r²SCAN run on Hf4Sb3 (space group I-43d, cubic) finished: N(E_F) with SOC = 0.67 per eV per atom
r²SCAN run on AlAuBi (space group P4/nmm, tetragonal) finished: N(E_F) with SOC = 0.36 per eV per atom